Within HSE06 with r2SCAN's spin-orbit shift, arsenene on PbI2 is found to have a calculated band gap Eg of PbI2 of 2.54 eV and a calculated band gap Eg of arsenene of 2.12 eV.